First-principles data

Within HSE06, MoW2ZrSi8 (Pmmm) is found to have a unit-cell volume of 168.3 Å³, a number of atoms in the cell of 12 and a volume per atom of 14.02 Å³.